Task: estimate the HSE06 result for C_i in amorphous Al2O3 (site-to-site average) (remark: this method missed its lab check; a learned potential made the glass).
Answer: vertical defect level above E_v, charge state 0 to +1 0.91 eV, E_C − E_t, vertical transition 0 → +1 4.55 eV, vertical defect level above E_v, charge state -1 to 0 2.02 eV, E_C − E_t, vertical transition -1 → 0 3.44 eV, vertical defect level above E_v, charge state -2 to -1 2.26 eV and E_C − E_t, vertical transition -2 → -1 3.21 eV

Task: estimate the HSE06 result for S on O's site in amorphous Nb2O5 (mean over sites) (remark: this method missed its lab check; a learned potential made the glass).
Answer: vertical defect level above E_v, charge state -1 to 0 3.11 eV and E_C − E_t, vertical transition -1 → 0 1.20 eV

Task: estimate the HSE06 result for N_i in amorphous SiO2 (site-to-site average) (remark: this method missed its lab check; a learned potential made the glass; HSE06 spreads holes too much in silica).
Answer: vertical defect level above E_v, charge state +1 to 0 4.43 eV, E_C − E_t, vertical transition +1 → 0 3.06 eV, vertical defect level above E_v, charge state 0 to +1 0.51 eV, E_C − E_t, vertical transition 0 → +1 6.98 eV, vertical defect level above E_v, charge state 0 to -1 7.13 eV and E_C − E_t, vertical transition 0 → -1 0.36 eV

Q: What does HSE06 give for Cl_O in amorphous Si2N2O (site-to-site average) (remark: this method missed its lab check in oxides; a learned potential made the glass; often inside a band)?
A: The vertical defect level above E_v, charge state 0 to -1 is 4.41 eV and the E_C − E_t, vertical transition 0 → -1 is 0.28 eV.

Task: estimate the HSE06 result for N_i in amorphous La2O3 (site-to-site average) (remark: this method missed its lab check; a learned potential made the glass; only 2 of 5 sites gave a value).
Answer: vertical defect level above E_v, charge state +1 to 0 3.88 eV and E_C − E_t, vertical transition +1 → 0 0.81 eV

Q: What does HSE06 give for N_i in amorphous Ga2O3 (site-to-site average) (remark: this method missed its lab check; a learned potential made the glass; only 3 of 6 sites gave a value)?
A: The vertical defect level above E_v, charge state -2 to -1 is 0.60 eV and the E_C − E_t, vertical transition -2 → -1 is 3.19 eV.

Task: estimate the HSE06 result for Sr_Y in amorphous Y2O3 (site-to-site average) (remark: this method missed its lab check; a learned potential made the glass; only 1 of 6 sites gave a value).
Answer: vertical defect level above E_v, charge state -1 to 0 -0.18 eV and E_C − E_t, vertical transition -1 → 0 5.40 eV

Q: What does HSE06 give for Co_Al in amorphous Al2HfO5 (site-to-site average) (remark: this method missed its lab check; a learned potential made the glass)?
A: The vertical defect level above E_v, charge state +1 to 0 is 1.86 eV, the E_C − E_t, vertical transition +1 → 0 is 3.87 eV, the vertical defect level above E_v, charge state 0 to -1 is 3.97 eV, the E_C − E_t, vertical transition 0 → -1 is 1.76 eV, the vertical defect level above E_v, charge state -1 to 0 is 1.11 eV and the E_C − E_t, vertical transition -1 → 0 is 4.63 eV.

Task: estimate the HSE06 result for electrons trapped by the film itself in amorphous Si4O5N2 (mean over sites) (remark: this method missed its lab check in oxides; a learned potential made the glass; HSE06 spreads holes too much in silica; often inside a band).
Answer: vertical defect level above E_v, charge state -1 to -2 6.21 eV and E_C − E_t, vertical transition -1 → -2 -0.75 eV

Q: What does HSE06 give for C_i in amorphous Zr2Al2O7 (site-to-site average) (remark: this method missed its lab check; a learned potential made the glass)?
A: The vertical defect level above E_v, charge state -2 to -1 is 2.09 eV, the E_C − E_t, vertical transition -2 → -1 is 3.18 eV, the vertical defect level above E_v, charge state -3 to -2 is 2.19 eV, the E_C − E_t, vertical transition -3 → -2 is 3.08 eV, the vertical defect level above E_v, charge state -3 to -4 is 4.61 eV and the E_C − E_t, vertical transition -3 → -4 is 0.63 eV.

Q: What does HSE06 give for Nb_Ti in amorphous TiO2 (site-to-site average) (remark: this method missed its lab check; a learned potential made the glass; only 3 of 6 sites gave a value)?
A: The vertical defect level above E_v, charge state 0 to +1 is 2.80 eV and the E_C − E_t, vertical transition 0 → +1 is 1.44 eV.

Task: estimate the HSE06 result for Te_Zr in amorphous ZrO2 (site-to-site average) (remark: this method missed its lab check; a learned potential made the glass).
Answer: vertical defect level above E_v, charge state +2 to +1 4.44 eV, E_C − E_t, vertical transition +2 → +1 0.77 eV, vertical defect level above E_v, charge state +1 to +2 0.91 eV, E_C − E_t, vertical transition +1 → +2 4.30 eV, vertical defect level above E_v, charge state +1 to 0 3.04 eV and E_C − E_t, vertical transition +1 → 0 2.17 eV

Task: estimate the HSE06 result for F_N in amorphous Hf2Si2N2O5 (site-to-site average) (remark: this method missed its lab check in oxides; a learned potential made the glass; only 2 of 6 sites gave a value).
Answer: vertical defect level above E_v, charge state +1 to 0 3.15 eV and E_C − E_t, vertical transition +1 → 0 1.09 eV

Task: estimate the HSE06 result for Cl_O in amorphous SrTiO3 (site-to-site average) (remark: this method missed its lab check; a learned potential made the glass).
Answer: vertical defect level above E_v, charge state 0 to +1 2.65 eV and E_C − E_t, vertical transition 0 → +1 2.16 eV

Q: What does HSE06 give for H_O in amorphous Ta2O5 (site-to-site average) (remark: this method missed its lab check; a learned potential made the glass; only 3 of 6 sites gave a value)?
A: The vertical defect level above E_v, charge state -1 to 0 is 3.76 eV and the E_C − E_t, vertical transition -1 → 0 is 1.18 eV.

Q: What does HSE06 give for Va_O in amorphous ZrSiO4 (site-to-site average) (remark: this method missed its lab check; a learned potential made the glass; only 2 of 6 sites gave a value)?
A: The vertical defect level above E_v, charge state 0 to -1 is 5.85 eV and the E_C − E_t, vertical transition 0 → -1 is -0.20 eV.

Task: estimate the HSE06 result for W on Ga's site in amorphous InGaZnO4 (mean over sites) (remark: this method missed its lab check; a learned potential made the glass).
Answer: vertical defect level above E_v, charge state +2 to +3 1.12 eV and E_C − E_t, vertical transition +2 → +3 1.53 eV

Task: estimate the HSE06 result for F_i in amorphous SiN1.333 (site-to-site average) (remark: this method missed its lab check in oxides; a learned potential made the glass; only 2 of 6 sites gave a value).
Answer: vertical defect level above E_v, charge state 0 to -1 1.92 eV and E_C − E_t, vertical transition 0 → -1 2.42 eV